## MgYNS in P4/mmm
LDA results
E_form: -1.61 eV atom⁻¹